Computed values

With PBEsol, we obtain for KLaTi2O6 (space group #123) a unit-cell volume (10 atoms) of 118.6 Å³.

Calculations on ordered Mo0.5W0.5Si3C4 (space group #38) with GAM (remark: doubtful: the cells may be in different spin or electronic states, so their differences needn't come from the stated change) yield a cell volume V (32 atoms) of 356.4 Å³ and a volume per atom of 11.14 Å³.

With GFN1-xTB (tight binding), we obtain for Co3NiSi4 (space group #146) a unit cell volume (hexagonal axes) of 280.4 Å³ and a number of formula units Z of 3.

With PET-MAD-S 1.6 (machine-learned potential), we obtain for Ba2SiO4 (space group #70) a unit cell volume of 980.5 Å³, a number of formula units Z of 8 and a volume per atom of 17.51 Å³.

Calculations on MoRh5 (space group #65) with PBEsol yield a unit cell volume (12 atoms) of 164.9 Å³.

Calculations on Rb2PuAs2O6 (space group #12) with r²SCAN yield a unit cell volume of 455.0 Å³ and a number of atoms in the cell of 22.

Calculations on ordered ZrSn0.5Ge0.5Te (space group #139) with r²SCAN yield a volume of the unit cell (24 atoms) of 558.7 Å³.

With r²SCAN, we obtain for Sc2Rh3Ga9 (space group #15) a volume of the conventional unit cell of 882.6 Å³, a number of formula units Z of 4 and a volume per atom of 15.76 Å³.

With r²SCAN+rVV10, we obtain for LiGaGeS4 (space group I-4) a unit cell volume of 300.2 Å³ and a number of atoms in the cell of 14.

Calculations on Ti2SiGe (space group #51) with r²SCAN yield a conventional cell volume of 140.1 Å³ and a number of formula units Z of 2.

With r²SCAN, we obtain for K2C2O4 (space group #55) a unit-cell volume of 226.9 Å³ and a number of atoms in the cell of 16.

Calculations on TiNbRu3Ag (space group #38) with MACE-MPA-0 (machine-learned potential) yield a volume of the conventional unit cell of 184.2 Å³ and a number of formula units Z of 2.

With PBE, we obtain for ZrPtGe2 (space group Pmn21) a unit-cell volume of 144.6 Å³ and a number of formula units Z of 2.

With optB88-vdW, we obtain for NbVCN (space group P-6m2) a unit cell volume (Z = 2) of 83.08 Å³.

With r²SCAN, we obtain for Cu6CoO8 (space group Fm-3m) a cell volume of 725.4 Å³, a number of atoms in the cell of 60 and a volume per atom of 12.09 Å³.

With r²SCAN+D3(BJ), we obtain for C24H20O4 (space group #14) a unit-cell volume of 867.8 Å³, a number of formula units Z of 2 and a volume per atom of 9.040 Å³.

Calculations on PtZr2Se3Te2S (space group #8) with r²SCAN+D3(BJ) yield a unit cell volume (18 atoms) of 480.5 Å³.

Calculations on GaS (space group #166) with vdW-DF-cx yield a unit cell volume (hexagonal axes) of 257.7 Å³ and a number of atoms in the cell of 12.

With PET-OMAD-S+D3(BJ) (machine-learned potential), we obtain for PbZrO3 (space group #99) a unit-cell volume (Z = 1) of 70.39 Å³.

Calculations on In3Ga3AlP7 (space group #160) with GFN1-xTB (tight binding) yield a cell volume V (hexagonal axes, 42 atoms) of 993.1 Å³.

With PBE, we obtain for ordered SrSe0.75S0.25 (space group #221) a cell volume V (8 atoms) of 243.5 Å³.

Calculations on K2UCl6 (space group #2) with r²SCAN+U yield a unit-cell volume (Z = 1) of 291.4 Å³.

With HSE06, we obtain for Na2Mo2O7 (space group #2) a volume of the conventional unit cell (22 atoms) of 318.3 Å³.

Calculations on CuCo7 (space group #123) with PBEsol yield a volume of the conventional unit cell (Z = 1) of 84.90 Å³.

With r²SCAN, we obtain for Cu11Mn13O32 (space group #12) a volume of the unit cell (Z = 2) of 1135 Å³.

Calculations on Sr2LuFeO6 (space group #225) with MACE-MPA-0+D3(BJ) (machine-learned potential) yield a volume of the conventional unit cell of 519.3 Å³ and a number of formula units Z of 4.

Calculations on AgCdTeBr (space group #160) with r²SCAN+rVV10 yield a unit cell volume (hexagonal axes, Z = 3) of 389.5 Å³ and a volume per atom of 32.46 Å³.

With r²SCAN+rVV10, we obtain for Sb2TeCl (space group #166) a unit cell volume (hexagonal axes) of 774.7 Å³ and a number of atoms in the cell of 24.

With bond-order (force field), we obtain for Cd4Te3Se (space group P-43m) a cell volume of 258.5 Å³ and a number of atoms in the cell of 8.

Calculations on Au3Cu5 (space group Cmmm) with MACE-MPA-0 (machine-learned potential) yield a unit-cell volume (16 atoms) of 230.5 Å³ and a volume per atom of 14.41 Å³.

Calculations on Li3NbO4 (space group #12) with r²SCAN yield a unit-cell volume (16 atoms) of 147.8 Å³.

With r²SCAN, we obtain for Y6PbSn (space group #123) a conventional cell volume (8 atoms) of 229.3 Å³.